DFT results

When NiPtSi2 (Pmc21) is calculated with optB86b-vdW, the unit cell volume is 109.1 Å³, the number of formula units Z is 2 and the volume per atom is 13.64 Å³.
When ZnRh3 (P63/mmc) is calculated with SevenNet-l3i5 (machine-learned potential), the unit cell volume (8 atoms) is 113.7 Å³.
We ran r2SCAN+rVV10 on MgH2SO4F2 (P21/m) and found that its unit cell volume (Z = 2) is 226.6 Å³ and its volume per atom is 11.33 Å³.
When NiCoIrSi6 (P3m1) is calculated with MACE-MPA-0 (machine-learned potential), the cell volume (9 atoms) is 125.9 Å³ and the volume per atom is 13.99 Å³.
When MoWB4 (R3m) is calculated with PET-MAD-S 1.6 (machine-learned potential), the cell volume V (hexagonal axes) is 164.4 Å³ and the number of formula units Z is 3.
We ran PBE on Cs3VCO8 (Cm) and found that its cell volume V is 522.1 Å³, its number of atoms in the cell is 26 and its volume per atom is 20.08 Å³.
When EuAgTeF (P4/nmm) is calculated with SevenNet-0 (machine-learned potential), the unit cell volume is 180.4 Å³ and the number of atoms in the cell is 8.
When La2O2Se (P-3m1) is calculated with PET-OMAD-S (machine-learned potential), the cell volume (5 atoms) is 101.8 Å³ and the volume per atom is 20.35 Å³.
We ran r2SCAN+rVV10 on bismuth fluoride (P63/mmc) and found that its unit-cell volume (Z = 2) is 101.9 Å³.
We ran r2SCAN on AuYb3O6 (P-1) and found that its unit cell volume is 129.8 Å³ and its number of formula units Z is 1.
We ran PBEsol on GaCaGe (P63/mmc) and found that its unit cell volume is 257.8 Å³, its number of atoms in the cell is 12 and its volume per atom is 21.48 Å³.
When RuSi2 (Fm-3m) is calculated with SevenNet-0 (machine-learned potential), the unit cell volume is 184.1 Å³ and the number of atoms in the cell is 12.
We ran MACE-MPA-0 (machine-learned potential) on Si3GeSn2 (Imm2) and found that its volume of the conventional unit cell is 302.7 Å³, its number of atoms in the cell is 12 and its volume per atom is 25.22 Å³.
When VCoO3 (P-1) is calculated with r2SCAN, the unit-cell volume (10 atoms) is 98.40 Å³.
When Al2RhLi (Fm-3m) is calculated with MS0, the unit cell volume is 214.6 Å³ and the number of atoms in the cell is 16.
We ran r2SCAN on MgAt2O6 (P21) and found that its conventional cell volume (Z = 2) is 254.3 Å³.
When CuAl (R-3m) is calculated with PBE, the unit cell volume (hexagonal axes, 12 atoms) is 168.2 Å³.
When BiPt3Sb2 (Cmcm) is calculated with PBEsol, the cell volume (Z = 4) is 509.9 Å³ and the volume per atom is 21.25 Å³.
When Zn3CdCsAs3 (Pmm2) is calculated with PBEsol, the unit cell volume is 189.3 Å³ and the number of atoms in the cell is 8.
When GaRb4I5 (I4) is calculated with SevenNet-0+D3(BJ) (machine-learned potential), the unit cell volume is 934.0 Å³, the number of formula units Z is 2 and the volume per atom is 46.70 Å³.
We ran r2SCAN on CdH2 (Fm-3m) and found that its volume of the unit cell (12 atoms) is 129.2 Å³.
When Cs3Mn2FeF9 (P63/mmc) is calculated with PBE+U, the conventional cell volume (30 atoms) is 524.1 Å³.
When AlAuS2 (Ibam) is calculated with HSE06+D3, the unit cell volume (16 atoms) is 350.6 Å³.
When NbZr2LuO8 (C2) is calculated with r2SCAN, the unit cell volume is 556.8 Å³ and the number of atoms in the cell is 48.
We ran r2SCAN+SOC on Au3BiS4 (I-42m) and found that its cell volume V is 387.2 Å³, its number of formula units Z is 2 and its volume per atom is 24.20 Å³.
When MgSr2Sb2 (Cmc21) is calculated with r2SCAN, the cell volume is 686.2 Å³, the number of formula units Z is 4 and the volume per atom is 34.31 Å³.
When ScCu2YTe4 (Cmm2) is calculated with PBEsol, the volume of the unit cell is 405.9 Å³, the number of formula units Z is 2 and the volume per atom is 25.37 Å³.
We ran rev-vdW-DF2 on gold and found that its cell volume V (4 atoms) is 70.28 Å³.
We ran r2SCAN on Ni4ScLu (F-43m) and found that its cell volume (24 atoms) is 332.4 Å³.
When Ti2W2SeTe7 (P3m1) is calculated with rev-vdW-DF2, the volume of the unit cell (12 atoms) is 307.0 Å³.
When Al2Ga3PAs4 (Cm) is calculated with HSE06, the cell volume V is 448.3 Å³ and the number of formula units Z is 2.
When VCrAsO6 (P312) is calculated with r2SCAN, the unit cell volume is 86.67 Å³ and the number of formula units Z is 1.